1. ZrCs₂Te₃O₁₂ (R3̄m): r2SCAN shear modulus G 85 GPa, Young's modulus 207 GPa
2. NiPt4Au (P4/mmm): r2SCAN shear modulus G 67.4 GPa, Young's modulus 185 GPa, Poisson ratio 0.37, mass density 19.2 g cm⁻³, bulk modulus under hydrostatic loading 234 GPa, universal anisotropy 0.43
3. Hf₃ON (Fddd): PBEsol shear modulus G 73 GPa, Young's modulus 197 GPa
4. Ag₂PtMg₃ (P3̄m1): r2SCAN shear modulus G 34.5 GPa, Young's modulus 91.5 GPa, Poisson ratio 0.33, mass density 7.85 g cm⁻³, bulk modulus under hydrostatic loading 88.2 GPa, universal anisotropy 2.8